{"formula": "RhPtCuAl", "sg": "F-43m", "case": "Ir substituting for Pt, 1 in 8", "xc": "DFT (LDA)", "density of states N(E) averaged over approximately EF ± 0.4 eV [states/eV per atom]": 0.529}
{"formula": "Au7RhTi4", "sg": "C2/m, No. 12", "xc": "DFT-r2SCAN", "density of states N(E) averaged over approximately EF ± 0.4 eV [states/eV per atom]": 0.753, "spin polarization around the Fermi energy [%]": 29.52, "maximum zone-centre phonon frequency ω_max of the modelled cell [cm^-1]": 237.7, "maximum atom-resolved spin moment [Bohr magnetons]": 1.043, "excess enthalpy over a mechanical mixture of Cmmm TiRh2 and Cmmm TiAu2 [meV/atom]": 19.72}
{"formula": "Cr4MoNb", "sg": "F-43m, No. 216", "case": "W-on-Mo substitution, 1-in-4 replacement", "xc": "DFT-PBEsol", "density of states N(E) averaged over approximately EF ± 0.4 eV [states/eV per atom]": 1.278}
{"formula": "AsAuZn", "sg": "P-42m, No. 111", "xc": "DFT-PBEsol", "remark": "doubtful", "density of states N(E) averaged over approximately EF ± 0.4 eV [states/eV per atom]": 0.330, "energy per atom referenced to the F-43m atomic arrangement [meV/atom]": 11.42}
{"formula": "LaYSbSe", "sg": "P2/m", "xc": "DFT (LDA)", "density of states N(E) averaged over approximately EF ± 0.4 eV [states/eV per atom]": 0.384, "maximum zone-centre phonon frequency ω_max of the modelled cell [cm^-1]": 197.1}
{"formula": "antiperovskite CCo3Mg", "xc": "WC", "density of states N(E) averaged over approximately EF ± 0.4 eV [states/eV per atom]": 0.999, "spin polarization around the Fermi energy [%]": -23.46, "maximum atom-resolved spin moment [Bohr magnetons]": 0.293}
{"formula": "CoNi12Rh3", "sg": "P4/mmm, No. 123", "case": "Pt-on-Ni substitution (site 2 of 5), 4.17% Pt-doped", "xc": "r2SCAN+rVV10", "density of states N(E) averaged over approximately EF ± 0.4 eV [states/eV per atom]": 1.089, "spin polarization around the Fermi energy [%]": -66.46, "total spin moment per cell [Bohr magnetons]": 28.83, "maximum atom-resolved spin moment [Bohr magnetons]": 2.063}
{"formula": "NbO8Sr6", "sg": "Fm-3m, No. 225", "xc": "LAK", "density of states N(E) averaged over approximately EF ± 0.4 eV [states/eV per atom]": 0.447}
{"formula": "NbSe", "sg": "P-6m2", "xc": "WC", "density of states N(E) averaged over approximately EF ± 0.4 eV [states/eV per atom]": 0.688}
{"formula": "Ga5RuSc", "sg": "P4/mmm, No. 123", "case": "neutral Sc monovacancy, periodic cell with 28 atoms", "xc": "DFT-r2SCAN", "density of states N(E) averaged over approximately EF ± 0.4 eV [states/eV per atom]": 0.385}
{"formula": "Ni2AgCuIn8", "sg": "P422", "xc": "r2SCAN+rVV10", "density of states N(E) averaged over approximately EF ± 0.4 eV [states/eV per atom]": 0.413}
{"formula": "S8SnVW2", "sg": "Cm, No. 8", "case": "Mo-on-W substitution (site 1 of 2), 1-in-4 replacement", "xc": "rVV10", "density of states N(E) averaged over approximately EF ± 0.4 eV [states/eV per atom]": 0.481}
{"formula": "Au6Ge3Sr2", "sg": "P31m, No. 157", "case": "Ag-on-Au substitution (3-fold site), 1-in-18 replacement", "xc": "DFT-HSE06", "density of states N(E) averaged over approximately EF ± 0.4 eV [states/eV per atom]": 0.340}
{"formula": "La6OSTe4", "sg": "C2/m, No. 12", "case": "P = 4 GPa", "xc": "DFT-r2SCAN", "density of states N(E) averaged over approximately EF ± 0.4 eV [states/eV per atom]": 0.534}
{"formula": "Al5CoSc3", "sg": "Amm2, No. 38", "case": "Ni-on-Co substitution, 1-in-4 replacement", "xc": "optPBE-vdW", "density of states N(E) averaged over approximately EF ± 0.4 eV [states/eV per atom]": 0.515}
{"formula": "TaNi7", "sg": "P-6m2", "case": "neutral N interstitial, 24-atom cell", "xc": "DFT-PBEsol", "density of states N(E) averaged over approximately EF ± 0.4 eV [states/eV per atom]": 1.142}
{"formula": "Ni2Si2Zr", "sg": "I4/mmm, No. 139", "case": "Re-on-Ni substitution, 1-in-10 replacement", "xc": "BEEF-vdW", "density of states N(E) averaged over approximately EF ± 0.4 eV [states/eV per atom]": 0.544}
{"formula": "TaTeS3", "sg": "Ama2", "xc": "DFT-HSE06", "density of states N(E) averaged over approximately EF ± 0.4 eV [states/eV per atom]": 0.217}
{"formula": "La2ScTe6Y3", "sg": "P-1, No. 2", "case": "neutral antisite Sc on the Y sublattice (site 2 of 2), periodic cell with 36 atoms", "xc": "DFT-HSE06", "density of states N(E) averaged over approximately EF ± 0.4 eV [states/eV per atom]": 0.566}
{"formula": "Bi8Ga3In5", "sg": "C2/m, No. 12", "xc": "DFT-PBEsol", "remark": "doubtful", "density of states N(E) averaged over approximately EF ± 0.4 eV [states/eV per atom]": 0.542}
{"formula": "FeNi6Rh", "sg": "P4/mmm, No. 123", "case": "Co-on-Fe substitution, 1-in-4 replacement", "xc": "DFT-PBEsol", "density of states N(E) averaged over approximately EF ± 0.4 eV [states/eV per atom]": 1.335, "spin polarization around the Fermi energy [%]": -49.18, "total spin moment per cell [Bohr magnetons]": 29.52, "maximum atom-resolved spin moment [Bohr magnetons]": 2.889}
{"formula": "NScSnTi", "sg": "P-3m1, No. 164", "case": "C-on-N substitution (next to 6 Ti), 1-in-8 replacement", "xc": "DFT-r2SCAN", "density of states N(E) averaged over approximately EF ± 0.4 eV [states/eV per atom]": 0.477}
{"formula": "Sc2Zr2FeRuCo2", "sg": "I4mm", "xc": "HISS", "density of states N(E) averaged over approximately EF ± 0.4 eV [states/eV per atom]": 0.230, "G_VRH [GPa]": 96.64, "Hill Young's modulus EH [GPa]": 240.2, "maximum zone-centre phonon frequency ω_max of the modelled cell [cm^-1]": 326.4, "Poisson's ratio (Voigt–Reuss–Hill average)": 0.243, "longitudinal sound speed in the polycrystalline material [km/s]": 6.294}
{"formula": "CGe3Si2", "sg": "P3m1, No. 156", "case": "Al-on-Si substitution (site 1 of 2), 1-in-18 replacement", "xc": "DFT-r2SCAN", "density of states N(E) averaged over approximately EF ± 0.4 eV [states/eV per atom]": 0.072}
{"formula": "Co2CsSe2", "sg": "I4/mmm, No. 139", "case": "Br-on-Se substitution, 1-in-10 replacement", "xc": "DFT-HSE06", "density of states N(E) averaged over approximately EF ± 0.4 eV [states/eV per atom]": 0.165, "spin polarization around the Fermi energy [%]": -62.25, "total spin moment per cell [Bohr magnetons]": 24, "maximum atom-resolved spin moment [Bohr magnetons]": 2.248}
{"formula": "CaNi2Pb6Pd2", "sg": "Amm2, No. 38", "xc": "DFT-PBEsol", "density of states N(E) averaged over approximately EF ± 0.4 eV [states/eV per atom]": 0.531, "G_VRH [GPa]": 16.81, "Hill Young's modulus EH [GPa]": 46.84, "Poisson's ratio (Voigt–Reuss–Hill average)": 0.394, "longitudinal sound speed in the polycrystalline material [km/s]": 2.953, "shear sound speed (polycrystalline) [km/s]": 1.237}
{"formula": "PdScSn", "sg": "P-62c, No. 190", "case": "neutral Sn monovacancy, periodic cell with 36 atoms", "xc": "rMS-RPBEl", "density of states N(E) averaged over approximately EF ± 0.4 eV [states/eV per atom]": 0.472}
{"formula": "ThSi2-type yttrium disilicide", "sg": "I41/amd, No. 141", "case": "Ag-on-Si substitution, 5% Ag-doped", "xc": "DFT-HSE06", "density of states N(E) averaged over approximately EF ± 0.4 eV [states/eV per atom]": 0.337}
{"formula": "PbTi3", "sg": "Cmcm, No. 63", "xc": "BEEF-vdW", "density of states N(E) averaged over approximately EF ± 0.4 eV [states/eV per atom]": 1.328}
{"formula": "AlInMg6", "sg": "P4/mmm, No. 123", "xc": "DFT-r2SCAN", "density of states N(E) averaged over approximately EF ± 0.4 eV [states/eV per atom]": 0.396}
{"formula": "BaNi4Si4Sr3", "sg": "I4mm, No. 107", "case": "P = 1 GPa", "xc": "vdW-DF-cx", "density of states N(E) averaged over approximately EF ± 0.4 eV [states/eV per atom]": 0.675}
{"formula": "Te6Zr5", "sg": "P-3m1, No. 164", "case": "La-on-Zr substitution (site 1 of 4), 1-in-15 replacement", "xc": "r2SCAN+SOC", "density of states N(E) averaged over approximately EF ± 0.4 eV [states/eV per atom]": 0.618}